1. Pd14AuSb (Amm2), 121Sb Mössbauer spectrum: r²SCAN isomer shift at Sb nuclei (InSb standard) 1.11 mm/s, Sb Mössbauer quadrupole coupling constant e²qQ -3.95 mm/s, EFG tensor eigenvalue V_zz for Sb 9.02 ×10²¹ V/m², asymmetry parameter of the electric field gradient at Sb 0.21
2. rhombohedral VTl₃Sb₃Se₈ (#166), antimony-121 Mössbauer spectra: r2SCAN+rVV10 isomer shift at Sb nuclei (InSb standard) -6.60 mm/s, Sb Mössbauer quadrupole coupling constant e²qQ -1.81 mm/s, EFG tensor eigenvalue V_zz for Sb 4.12 ×10²¹ V/m², asymmetry parameter of the electric field gradient at Sb 0.53
3. Ni6Pt2Sb (P-1), 121Sb Mössbauer spectrum: r²SCAN isomer shift at Sb nuclei (InSb standard) 3.23 mm/s, Sb Mössbauer quadrupole coupling constant e²qQ 3.17 mm/s, EFG tensor eigenvalue V_zz for Sb -7.23 ×10²¹ V/m², asymmetry parameter of the electric field gradient at Sb 0.77
4. trigonal RaCd₂Sb₂ (radium cadmium antimonide) (#164), antimony-121 Mössbauer spectra: r2SCAN+rVV10 isomer shift at Sb nuclei (InSb standard) 0.75 mm/s, Sb Mössbauer quadrupole coupling constant e²qQ 2.27 mm/s, EFG tensor eigenvalue V_zz for Sb -5.17 ×10²¹ V/m², asymmetry parameter of the electric field gradient at Sb 0.00
5. RbMg4BiSb2 (P4/mmm), 121Sb Mössbauer spectrum: r2SCAN+rVV10 isomer shift at Sb nuclei (InSb standard) 0.58 mm/s, Sb Mössbauer quadrupole coupling constant e²qQ 0.31 mm/s, EFG tensor eigenvalue V_zz for Sb -0.71 ×10²¹ V/m², asymmetry parameter of the electric field gradient at Sb 0.00
6. orthorhombic Pd₁₄CuSb (palladium copper antimonide) (#38), antimony-121 Mössbauer spectra: r²SCAN isomer shift at Sb nuclei (InSb standard) 1.70 mm/s, Sb Mössbauer quadrupole coupling constant e²qQ 1.93 mm/s, EFG tensor eigenvalue V_zz for Sb -4.40 ×10²¹ V/m², asymmetry parameter of the electric field gradient at Sb 0.83
7. hexagonal La₁₀Sn₃Sb₃ (lanthanum tin antimonide) (#189), antimony-121 Mössbauer spectra: r²SCAN isomer shift at Sb nuclei (InSb standard) 1.19 mm/s, Sb Mössbauer quadrupole coupling constant e²qQ -2.93 mm/s, EFG tensor eigenvalue V_zz for Sb 6.67 ×10²¹ V/m², asymmetry parameter of the electric field gradient at Sb 0.37
8. cubic TbBa₂SbO₆ (#225), antimony-121 Mössbauer spectra: r²SCAN isomer shift at Sb nuclei (InSb standard) 8.39 mm/s, Sb Mössbauer quadrupole coupling constant e²qQ 0.00 mm/s